First-principles data

optB88-vdW gives TiGeAs (space group I4mm) a density of states within about 0.2 eV of the Fermi level of 0.410 states/eV per atom and a mean Fermi velocity of 5.322 10⁵ m/s.
r2SCAN+U+rVV10 predicts that Mg3VBr8 (space group R-3m) has a layer strain when freed of 0.0 %, a layer spacing in the crystal of 6.26 Å and a shortest contact between layers of 3.94 Å.